DFT results

crystal, symmetry, theory, result
CaIn2, P63/mmc, r²SCAN, convex hull distance ΔE_hull 0.0 meV atom⁻¹; cohesive energy Ec 2.89 eV/atom; density of states at the Fermi level 0.12 per eV per atom; bare Sommerfeld coefficient 0.87 mJ/(mol K²); mass per unit volume 5.52 g/cc
PRh12Sc4, Im-3m, r²SCAN, convex hull distance ΔE_hull 4 meV atom⁻¹; cohesive energy Ec 5.74 eV/atom; density of states at the Fermi level 0.91 per eV per atom; bare Sommerfeld coefficient 36.4 mJ/(mol K²); mass per unit volume 9.44 g/cc
Ir2NiSe4, Fd-3m, r²SCAN, convex hull distance ΔE_hull 26 meV atom⁻¹; cohesive energy Ec 4.49 eV/atom; density of states at the Fermi level 0.52 per eV per atom; bare Sommerfeld coefficient 8.61 mJ/(mol K²); mass per unit volume 9.48 g/cc; heat of formation with spin-orbit effects included -0.340 eV/atom
GaLa2Zn3, Fmmm, r²SCAN, convex hull distance ΔE_hull 26 meV atom⁻¹; cohesive energy Ec 3.01 eV/atom; density of states at the Fermi level 0.67 per eV per atom; bare Sommerfeld coefficient 9.54 mJ/(mol K²); mass per unit volume 6.46 g/cc
O6Pd2PtZn, Cmmm, r²SCAN, convex hull distance ΔE_hull 37 meV atom⁻¹; cohesive energy Ec 4.02 eV/atom; density of states at the Fermi level 0.07 per eV per atom; bare Sommerfeld coefficient 1.6 mJ/(mol K²); mass per unit volume 8.54 g/cc; heat of formation with spin-orbit effects included -0.783 eV/atom
EuHNi2P, Cmcm, r²SCAN, convex hull distance ΔE_hull 0.0 meV atom⁻¹; cohesive energy Ec 4.20 eV/atom; density of states at the Fermi level 0.56 per eV per atom; bare Sommerfeld coefficient 6.60 mJ/(mol K²); mass per unit volume 7.87 g/cc
BaCaCu2Si2, P-3m1, r²SCAN, convex hull distance ΔE_hull 53 meV atom⁻¹; cohesive energy Ec 3.90 eV/atom; density of states at the Fermi level 0.69 per eV per atom; bare Sommerfeld coefficient 9.78 mJ/(mol K²); mass per unit volume 4.44 g/cc
BGe2Ni6, P-62m, r²SCAN, convex hull distance ΔE_hull 0.0 meV atom⁻¹; cohesive energy Ec 4.93 eV/atom; density of states at the Fermi level 0.48 per eV per atom; bare Sommerfeld coefficient 10.17 mJ/(mol K²); mass per unit volume 8.82 g/cc
LaNi4Pd8, I4/mmm, r²SCAN, convex hull distance ΔE_hull 27 meV atom⁻¹; cohesive energy Ec 4.51 eV/atom; density of states at the Fermi level 0.73 per eV per atom; bare Sommerfeld coefficient 22.5 mJ/(mol K²); mass per unit volume 10.42 g/cc
IrNbPtTi, Pmmm, r²SCAN, convex hull distance ΔE_hull 84 meV atom⁻¹; cohesive energy Ec 6.74 eV/atom; density of states at the Fermi level 0.90 per eV per atom; bare Sommerfeld coefficient 8.52 mJ/(mol K²); mass per unit volume 14.11 g/cc; heat of formation with spin-orbit effects included -0.753 eV/atom
Y3Ru2Pd, P4/mmm, r²SCAN, convex hull distance ΔE_hull 2 meV atom⁻¹; cohesive energy Ec 5.39 eV/atom; density of states at the Fermi level 0.38 per eV per atom; bare Sommerfeld coefficient 5.40 mJ/(mol K²); mass per unit volume 7.92 g/cc
Pt2Cu9Au, P4/mmm, r²SCAN, convex hull distance ΔE_hull 0.0 meV atom⁻¹; cohesive energy Ec 4.28 eV/atom; density of states at the Fermi level 0.26 per eV per atom; bare Sommerfeld coefficient 7.4 mJ/(mol K²); mass per unit volume 12.67 g/cc; heat of formation with spin-orbit effects included -0.124 eV/atom
Ga2Rh5Ti, I4/mmm, r²SCAN, convex hull distance ΔE_hull 31 meV atom⁻¹; cohesive energy Ec 5.36 eV/atom; density of states at the Fermi level 0.65 per eV per atom; bare Sommerfeld coefficient 12.32 mJ/(mol K²); mass per unit volume 10.57 g/cc
Ni3Sb2Se2, C2/m, r²SCAN, convex hull distance ΔE_hull 53 meV atom⁻¹; cohesive energy Ec 3.70 eV/atom; density of states at the Fermi level 0.32 per eV per atom; bare Sommerfeld coefficient 5.32 mJ/(mol K²); mass per unit volume 7.47 g/cc; heat of formation with spin-orbit effects included -0.252 eV/atom
IrNi, P4/mmm, r²SCAN, convex hull distance ΔE_hull 71 meV atom⁻¹; cohesive energy Ec 5.84 eV/atom; density of states at the Fermi level 0.86 per eV per atom; bare Sommerfeld coefficient 4.06 mJ/(mol K²); mass per unit volume 16.72 g/cc; heat of formation with spin-orbit effects included 0.033 eV/atom
Nb14RhPt, Cmmm, r²SCAN, convex hull distance ΔE_hull 35 meV atom⁻¹; cohesive energy Ec 6.50 eV/atom; density of states at the Fermi level 0.82 per eV per atom; bare Sommerfeld coefficient 30.9 mJ/(mol K²); mass per unit volume 9.49 g/cc; heat of formation with spin-orbit effects included -0.179 eV/atom
Ca2Pd3Sb4Ti, P-4m2, r²SCAN, convex hull distance ΔE_hull 69 meV atom⁻¹; cohesive energy Ec 3.89 eV/atom; density of states at the Fermi level 0.28 per eV per atom; bare Sommerfeld coefficient 6.7 mJ/(mol K²); mass per unit volume 6.77 g/cc; heat of formation with spin-orbit effects included -0.754 eV/atom
In3Sr2Zn, Cm, r²SCAN, convex hull distance ΔE_hull 4 meV atom⁻¹; cohesive energy Ec 2.58 eV/atom; density of states at the Fermi level 0.32 per eV per atom; bare Sommerfeld coefficient 4.50 mJ/(mol K²); mass per unit volume 5.76 g/cc
SrCa10Ag3, Fm-3m, r²SCAN, convex hull distance ΔE_hull 46 meV atom⁻¹; cohesive energy Ec 2.34 eV/atom; density of states at the Fermi level 0.84 per eV per atom; bare Sommerfeld coefficient 27.6 mJ/(mol K²); mass per unit volume 2.56 g/cc
TiRhCu, Pnma, r²SCAN, convex hull distance ΔE_hull 34 meV atom⁻¹; cohesive energy Ec 5.19 eV/atom; density of states at the Fermi level 0.59 per eV per atom; bare Sommerfeld coefficient 4.14 mJ/(mol K²); mass per unit volume 8.62 g/cc
GaPu2Rh3, R-3m, r²SCAN, convex hull distance ΔE_hull 0.0 meV atom⁻¹; cohesive energy Ec 5.07 eV/atom; density of states at the Fermi level 0.75 per eV per atom; bare Sommerfeld coefficient 10.56 mJ/(mol K²); mass per unit volume 13.45 g/cc; heat of formation with spin-orbit effects included -0.812 eV/atom
Sr3Ir2Sn4, C2/m, r²SCAN, convex hull distance ΔE_hull 48 meV atom⁻¹; cohesive energy Ec 4.23 eV/atom; density of states at the Fermi level 0.51 per eV per atom; bare Sommerfeld coefficient 10.89 mJ/(mol K²); mass per unit volume 7.60 g/cc; heat of formation with spin-orbit effects included -0.597 eV/atom
B4Nb3W, Pm, r²SCAN, convex hull distance ΔE_hull 0.0 meV atom⁻¹; cohesive energy Ec 7.25 eV/atom; density of states at the Fermi level 0.27 per eV per atom; bare Sommerfeld coefficient 5.12 mJ/(mol K²); mass per unit volume 9.44 g/cc; heat of formation with spin-orbit effects included -0.740 eV/atom
Sc2CoGa, Fm-3m, r²SCAN, convex hull distance ΔE_hull 20 meV atom⁻¹; cohesive energy Ec 4.42 eV/atom; density of states at the Fermi level 0.37 per eV per atom; bare Sommerfeld coefficient 3.52 mJ/(mol K²); mass per unit volume 5.21 g/cc
CuSiY2, Amm2, r²SCAN, convex hull distance ΔE_hull 15 meV atom⁻¹; cohesive energy Ec 4.80 eV/atom; density of states at the Fermi level 0.68 per eV per atom; bare Sommerfeld coefficient 6.44 mJ/(mol K²); mass per unit volume 5.04 g/cc
GeInLaSn, Pmmm, r²SCAN, convex hull distance ΔE_hull 66 meV atom⁻¹; cohesive energy Ec 3.89 eV/atom; density of states at the Fermi level 0.48 per eV per atom; bare Sommerfeld coefficient 4.48 mJ/(mol K²); mass per unit volume 7.25 g/cc; heat of formation with spin-orbit effects included -0.526 eV/atom
Ca3In4Sc, P4/mmm, r²SCAN, convex hull distance ΔE_hull 20 meV atom⁻¹; cohesive energy Ec 3.04 eV/atom; density of states at the Fermi level 0.44 per eV per atom; bare Sommerfeld coefficient 8.24 mJ/(mol K²); mass per unit volume 4.87 g/cc
Bi3PZr5, P6_3/mcm, r²SCAN, convex hull distance ΔE_hull 27 meV atom⁻¹; cohesive energy Ec 5.02 eV/atom; density of states at the Fermi level 0.74 per eV per atom; bare Sommerfeld coefficient 15.57 mJ/(mol K²); mass per unit volume 9.23 g/cc; heat of formation with spin-orbit effects included -0.693 eV/atom
As3Ti4, I-43d, r²SCAN, convex hull distance ΔE_hull 39 meV atom⁻¹; cohesive energy Ec 4.90 eV/atom; density of states at the Fermi level 0.84 per eV per atom; bare Sommerfeld coefficient 13.79 mJ/(mol K²); mass per unit volume 6.15 g/cc
Ag3F, Pmm2, r²SCAN, convex hull distance ΔE_hull 87 meV atom⁻¹; cohesive energy Ec 2.92 eV/atom; density of states at the Fermi level 0.17 per eV per atom; bare Sommerfeld coefficient 1.60 mJ/(mol K²); mass per unit volume 8.86 g/cc
InIrY2, P4/mmm, r²SCAN, convex hull distance ΔE_hull 43 meV atom⁻¹; cohesive energy Ec 5.20 eV/atom; density of states at the Fermi level 0.48 per eV per atom; bare Sommerfeld coefficient 4.52 mJ/(mol K²); mass per unit volume 8.58 g/cc; heat of formation with spin-orbit effects included -0.745 eV/atom
Bi4GeLa5, I4/m, r²SCAN+rVV10, convex hull distance ΔE_hull 66 meV atom⁻¹; cohesive energy Ec 4.71 eV/atom; density of states at the Fermi level 0.55 per eV per atom; bare Sommerfeld coefficient 13.0 mJ/(mol K²); mass per unit volume 7.58 g/cc; heat of formation with spin-orbit effects included -1.183 eV/atom